Computed values

crystal	space group	case	method	result
CuY₃O₆	Cmmm	-	r²SCAN+rVV10	field gradient Vzz at Cu -11.51 10²¹ V/m²; asymmetry η of the gradient at Cu 0.09; quadrupole resonance frequency of ⁶³Cu 30.66 MHz; quadrupole coupling of ⁶³Cu 61.23 MHz
CuZrSi₂	P4/nmm	-	r²SCAN+rVV10	field gradient Vzz at Cu 0.64 10²¹ V/m²; asymmetry η of the gradient at Cu 0.00; quadrupole resonance frequency of ⁶³Cu 1.70 MHz; quadrupole coupling of ⁶³Cu 3.41 MHz
TiCu₃Te₄	P4̄3m	element: Cu	r²SCAN+rVV10	field gradient Vzz at Cu -1.15 10²¹ V/m²; asymmetry η of the gradient at Cu 0.00; quadrupole coupling of ⁶³Cu 6.12 MHz; quadrupole resonance frequency of ⁶³Cu 3.06 MHz